Within r2SCAN+rVV10 shifted to the HSE06 gap, AlCl4H (C2/c) is found to have a refractive index along the b axis at 589 nm of 1.66, a refractive index at 26° from [001] at a wavelength of 589 nm of 1.67 and an index of refraction at 30° to the a-axis for a wavelength of 589 nm of 1.82. Within r2SCAN shifted to the HSE06 gap, RuAs4 (ruthenium arsenide) (P2_1/c) is found to have a refractive index at 589 nm normal to the ab plane of 4.69, a refractive index along the b axis at 589 nm of 4.93 and a refractive index at 589 nm for light polarized along a of 5.12.